Computed values

r2SCAN+rVV10 with HSE06 band edges gives a Sc_Sr center in monoclinic Sr3ScP3 (P21/c) (atomic position 4e: 0.31, 0.74, 0.79) (remark: further charges may be stable) an E(0/+) - E_VBM of 1.84 eV and an E_CBM - E(0/+) of 0.51 eV. DD-RSH-CAM gives an O_i center in kieserite (MgSO4·H2O) an E(+/2+) - E_VBM of 2.91 eV, an E_CBM - E(+/2+) of 7.89 eV, an E(0/+) - E_VBM of 3.10 eV, an E_CBM - E(0/+) of 7.70 eV, an E(−/0) - E_VBM of 5.74 eV and an E_CBM - E(−/0) of 5.06 eV. r2SCAN with HSE06 band edges predicts that a V_Sb center in trigonal Sr3Ga3SbSi2O14 (P321) has an E(5−/4−) - E_VBM of 3.98 eV and an E_CBM - E(5−/4−) of 1.54 eV. HSE predicts that a Si_i center in orthorhombic BeSiN2 has an E(2−/−) - E_VBM of 5.54 eV and an E_CBM - E(2−/−) of 0.96 eV. HSE predicts that a C_i center in antifluorite Be2C has an E(2−/−) - E_VBM of 1.89 eV and an E_CBM - E(2−/−) of 0.02 eV. PBE0 gives the Sr_Hf–Ta_Hf center in ordered Hf0.5Zr0.5O2 (Pc) (ordered alloy structure) (remark: some electrons of Sr_Hf–Ta_Hf(-5) may be the host's own; Sr_Hf–Ta_Hf(-5) may not be converged) an E(5−/3−) - E_VBM of 5.79 eV. DD-RSH-CAM gives a Cl_S center in monoclinic Ba2TiS4 (P21/m) (atomic position 2e: 0.63, 0.25, 0.95) (remark: further charges may be stable) an E(0/+) - E_VBM of 2.46 eV and an E_CBM - E(0/+) of 1.55 eV. r2SCAN with HSE06 band edges predicts that a C_O center in hexagonal Sc2(SeO3)3 (P63/m) (Wyck. 12i, x/a = 0.17, y/b = 0.75, z/c = 0.58) (remark: further charges may be stable) has an E(+/2+) - E_VBM of 2.09 eV, an E_CBM - E(+/2+) of 3.62 eV, an E(0/+) - E_VBM of 2.86 eV and an E_CBM - E(0/+) of 2.85 eV. r2SCAN+rVV10 with HSE06 band edges gives a V_Se center in orthorhombic ordered Cd0.25Zn0.75Se (Amm2) (Wyckoff site 2b, x = 0.5, y = 0, z = 0.86) an E(0/2+) - E_VBM of 0.62 eV and an E_CBM - E(0/2+) of 1.41 eV. r2SCAN with HSE06 band edges gives O vacancy in LuBiO3 (Pnma) (site 8d at 0.18 0.56 0.67) (remark: further charges may be stable) an E(0/2+) - E_VBM of 2.07 eV and an E_CBM - E(0/2+) of 1.89 eV. r2SCAN+rVV10 with HSE06 band edges predicts that a P_Si center in monoclinic Cu2HgSiTe3S (Cm) has an E(0/+) - E_VBM of 0.70 eV and an E_CBM - E(0/+) of 0.09 eV. DD-RSH-CAM gives a Ge_Pd center in monoclinic PdGeSeS2 (C2/m) (remark: further charges may be stable) an E(0/+) - E_VBM of 0.83 eV and an E_CBM - E(0/+) of 1.65 eV. r²SCAN gives the P_Se–V_W center in 2H-WSe2 (P63/mmc) (remark: P_Se–v_W can rearrange into a lower defect) an E(2−/−) - E_VBM of 0.80 eV. DD-RSH-CAM gives a H_i center in orthorhombic ordered Hg0.5Cd0.5S (Pmn21) an E(0/+) - E_VBM of 1.60 eV and an E_CBM - E(0/+) of 0.00 eV. r2SCAN with HSE06 band edges gives a Ba_K center in rhombohedral K3B6O10Br (R3m) an E(0/+) - E_VBM of 5.52 eV, an E_CBM - E(0/+) of 1.13 eV, an E(−/0) - E_VBM of 6.41 eV and an E_CBM - E(−/0) of 0.24 eV. HSE gives Tl on Pb's site in rock-salt PbSe (Fm-3m) an E(−/0) - E_VBM of 0.00 eV and an E_CBM - E(−/0) of 0.72 eV. DD-RSH-CAM gives a Nb_i center in fergusonite YNbO4 (C2/c) an E(−/0) - E_VBM of 5.04 eV and an E_CBM - E(−/0) of 1.35 eV. r2SCAN with HSE06 band edges predicts that interstitial N in rock-salt YN (Fm-3m) has an E(0/+) - E_VBM of 0.64 eV, an E_CBM - E(0/+) of 0.45 eV, an E(−/0) - E_VBM of 0.87 eV and an E_CBM - E(−/0) of 0.23 eV. r2SCAN with HSE06 band edges predicts that a N_O center in monoclinic AlNbO4 (C2/m) (Wyck. 4i, x/a = 0.36, y/b = 0, z/c = 0.3) has an E(0/+) - E_VBM of 1.16 eV, an E_CBM - E(0/+) of 3.95 eV, an E(−/0) - E_VBM of 2.27 eV and an E_CBM - E(−/0) of 2.85 eV. HSE gives a V_Cd center in orthorhombic CdBeS2 (Pna21) (remark: further charges may be stable) an E(0/2+) - E_VBM of 0.89 eV, an E_CBM - E(0/2+) of 2.70 eV, an E(2−/0) - E_VBM of 1.13 eV and an E_CBM - E(2−/0) of 2.46 eV. r2SCAN with HSE06 band edges predicts that a H_i center in tetragonal MgAs4 (P41212) has an E(−/+) - E_VBM of 1.08 eV and an E_CBM - E(−/+) of 0.39 eV. r2SCAN with HSE06 band edges gives an In_Cu center in tetragonal Cu2InBSe4 (I-4) (Wyckoff site 2c, atomic coordinates 0, 0.5, 0.25) an E(+/2+) - E_VBM of 1.00 eV, an E_CBM - E(+/2+) of 0.71 eV, an E(0/+) - E_VBM of 1.02 eV and an E_CBM - E(0/+) of 0.70 eV. r2SCAN+rVV10 with HSE06 band edges predicts that a F_Te center in monoclinic ordered AgInTe1.5S0.5 (C2) (Wyck. 2a, frac. coords. 0 0.73 0) (remark: further charges may be stable) has an E(−/+) - E_VBM of 0.98 eV and an E_CBM - E(−/+) of 0.08 eV. r2SCAN with HSE06 band edges gives a Mg_Ba center in tetragonal Ba2MgSi2O7 an E(0/+) - E_VBM of 1.30 eV, an E_CBM - E(0/+) of 4.97 eV and an E(−/0) - E_VBM of 6.04 eV. r²SCAN gives the N_B–V_B center in h-BN (remark: N_B–v_B(+2) may not be converged) an E(+/2+) - E_VBM of 0.77 eV. HSE gives a Hf_Nb center in R-Nb2O5 (C2/m) an E(−/2+) - E_VBM of 1.60 eV and an E_CBM - E(−/2+) of 2.21 eV. r2SCAN with HSE06 band edges predicts that a N_Cl center in monoclinic Sr2(CN2)Cl2 (C2/m) (remark: further charges may be stable) has an E(0/+) - E_VBM of 0.99 eV, an E_CBM - E(0/+) of 4.47 eV, an E(−/0) - E_VBM of 2.53 eV, an E_CBM - E(−/0) of 2.94 eV, an E(2−/−) - E_VBM of 3.53 eV and an E_CBM - E(2−/−) of 1.93 eV. HSE gives a Si_Ga center in monoclinic ordered Sc0.25Ga0.75N (Cm) (Wyck. 2a, frac. coords. 0.5 0 0.49) (remark: further charges may be stable) an E(0/+) - E_VBM of 3.36 eV and an E_CBM - E(0/+) of 0.03 eV. r2SCAN with HSE06 band edges gives a Cr_Li center in ferroelectric LiNbO3 (R3c) (remark: further charges may be stable) an E(4+/5+) - E_VBM of 1.32 eV, an E_CBM - E(4+/5+) of 3.71 eV, an E(3+/4+) - E_VBM of 1.45 eV, an E_CBM - E(3+/4+) of 3.58 eV, an E(2+/3+) - E_VBM of 1.89 eV and an E_CBM - E(2+/3+) of 3.14 eV. r2SCAN with HSE06 band edges gives a V_Si center in triclinic ordered Ge0.1875Si0.8125 (P1) (Wyck. 1a, frac. coords. 0.5 0.56 0.81) (remark: further charges may be stable) an E(−/0) - E_VBM of 0.70 eV and an E_CBM - E(−/0) of 0.40 eV. DD-RSH-CAM predicts that an Ag_Cd center in monoclinic CdSO4·H2O (P21/c) has an E(0/+) - E_VBM of 1.28 eV, an E_CBM - E(0/+) of 7.04 eV, an E(−/0) - E_VBM of 3.59 eV and an E_CBM - E(−/0) of 4.73 eV. r2SCAN with HSE06 band edges predicts that a H_i center in brannerite-type ZnV2O6 (C2/m) has an E(0/+) - E_VBM of 2.44 eV and an E_CBM - E(0/+) of 1.37 eV.